compound	symmetry	system	functional	remark	absolute Seebeck coefficient S(T = 300 K) at doping level N = 1e+18 cm⁻³ [uV/K]	absolute Seebeck coefficient S(T = 300 K) at doping level N = 1e+19 cm⁻³ [uV/K]	absolute Seebeck coefficient S(T = 300 K) at doping level N = 1e+20 cm⁻³ [uV/K]	absolute Seebeck coefficient S(T = 300 K) at doping level N = 1e+21 cm⁻³ [uV/K]
KMgP	P4/nmm	holes	HSE06 + spin-orbit coupling	-	635	438	249	88
orthorhombic BaV2O6	C222	holes	r2SCAN + spin-orbit coupling	-	662	464	266	77
Al2AsP	I-42d	electrons	HSE06 + spin-orbit coupling	-	-454	-260	-97	-24
Hg4CdTeSe4	I-4m2	holes	r2SCAN + spin-orbit coupling	The undoped crystal's own electrons and holes change the coefficient by 10 μV/K or more up to 10¹⁹ per cm³ at 300 K, up to 10²⁰ at 600 K and up to 10²⁰ at 900 K, and the second set's often at heavier doping and lower temperature too. Those values, of which some even have their sign reversed, hang on the gap, and on giving electrons and holes the same relaxation time. r2SCAN can close a real gap	-57	87	116	38